Calculated properties

DFT-LDA gives bcc W an elastic constant C44 of 149.3 GPa, a Poisson's ratio (Hill average) of 0.300, a longitudinal speed of sound in a polycrystal of 5.271 km/s, a transverse speed of sound in a polycrystal of 2.818 km/s and an elastic Debye temperature of 376.7 K. In experiments on W (Im-3m), the C44 is 151.4 GPa (bcc, single crystal, 298 K), the Poisson's ratio is 0.29 (wire), the longitudinal speed of sound is 5.18 km/s (ultrasonic), the transverse speed of sound is 2887 m/s, or 2.887 km/s (293 K) and the Debye temperature is 312 K (298 K).

Stillinger-Weber (force field) predicts that HgSeTeZn (R3m) has an elastic constant C44 of 20.05 GPa, a Poisson's ratio (Hill average) of 0.345, a longitudinal speed of sound in a polycrystal of 3.381 km/s, a transverse speed of sound in a polycrystal of 1.643 km/s and an elastic Debye temperature of 181.7 K.